scandium indium silicide (Sc4In3Si) (space group Pmm2)
functional: r²SCAN
occupation n_3p per Si atom: 3.2
occupied Si 3p band center relative to the Fermi level: -2.59 eV

Rh-Pt-Ga compound Rh7PtGa4 (space group P-1)
functional: r²SCAN
occupation n_4p per Ga atom: 2.1
occupied Ga 4p band center relative to the Fermi level: -4.17 eV

TlBa2NpO6 (space group C2/m)
functional: r²SCAN
occupation n_6s per Tl atom: 1.8
mean energy of the filled thallium 6s states measured from the valence band edge: -3.52 eV
occupation n_6p per Tl atom: 0.7
mean energy of the filled thallium 6p states measured from the valence band edge: -3.04 eV
occupation n_5p per Ba atom: 5.9
mean energy of the filled barium 5p states measured from the valence band edge: -11.50 eV

In2CuIr2CoTi2 (space group P-4m2)
functional: r²SCAN
occupation n_3d per Ti atom: 2.8
occupied Ti 3d band center relative to the Fermi level: -2.32 eV
occupation n_3d per Co atom: 7.8
occupied Co 3d band center relative to the Fermi level: -2.33 eV
occupation n_5d per Ir atom: 8.1
occupied Ir 5d band center relative to the Fermi level: -3.02 eV

Ca-Ag-Zn compound Ca3AgZn2 (space group P4/mmm)
functional: r²SCAN
occupation n_4d per Ag atom: 9.9
occupied Ag 4d band center relative to the Fermi level: -4.98 eV
occupation n_3d per Zn atom: 10
occupied Zn 3d band center relative to the Fermi level: -7.18 eV

mullite-type Mn2BiO5
functional: r2SCAN+U
occupation n_6s per Bi atom: 1.8
mean energy of the filled bismuth 6s states measured from the valence band edge: -8.25 eV
occupation n_6p per Bi atom: 1.2
mean energy of the filled bismuth 6p states measured from the valence band edge: -4.30 eV
occupation n_3d per Mn atom: 4.8
mean energy of the filled manganese 3d states measured from the valence band edge: -3.95 eV

chromium manganese ruthenium nitride (Cr2MnRuN) (space group Amm2)
functional: r²SCAN
occupation n_3d per Cr atom: 4.9
occupied Cr 3d band center relative to the Fermi level: -2.25 eV
occupation n_3d per Mn atom: 5.5
occupied Mn 3d band center relative to the Fermi level: -2.92 eV
occupation n_4d per Ru atom: 7.4
occupied Ru 4d band center relative to the Fermi level: -2.21 eV

BaSrAs2 (space group Cm)
functional: r2SCAN+rVV10
occupation n_5p per Ba atom: 6.0
occupied Ba 5p band center relative to the Fermi level: -13.98 eV
occupation n_4s per As atom: 1.8
occupied As 4s band center relative to the Fermi level: -10.53 eV
occupation n_4p per As atom: 4.4
occupied As 4p band center relative to the Fermi level: -2.56 eV

K2GeF6 (space group P6_3mc)
functional: r²SCAN
occupation n_3p per K atom: 6.0
mean energy of the filled potassium 3p states measured from the valence band edge: -9.03 eV
occupation n_4s per Ge atom: 0.5
mean energy of the filled germanium 4s states measured from the valence band edge: -6.06 eV
occupation n_4p per Ge atom: 0.7
mean energy of the filled germanium 4p states measured from the valence band edge: -3.33 eV

Ti-Zn-Al compound TiZnAl (space group Imma)
functional: r²SCAN
occupation n_3d per Ti atom: 3.0
occupied Ti 3d band center relative to the Fermi level: -1.27 eV
occupation n_3d per Zn atom: 9.9
occupied Zn 3d band center relative to the Fermi level: -7.78 eV
occupation n_3p per Al atom: 3.0
occupied Al 3p band center relative to the Fermi level: -3.56 eV

Ag2BaSiSe3S (space group P1)
functional: r2SCAN+rVV10
occupation n_4d per Ag atom: 9.8
mean energy of the filled silver 4d states measured from the valence band edge: -4.36 eV
occupation n_5p per Ba atom: 6.0
mean energy of the filled barium 5p states measured from the valence band edge: -13.71 eV
occupation n_3p per Si atom: 2.3
occupation n_4p per Se atom: 4.8

HfNi5Ge (space group P4/mmm)
functional: r²SCAN
occupation n_4p per Ge atom: 3.2
occupied Ge 4p band center relative to the Fermi level: -4.48 eV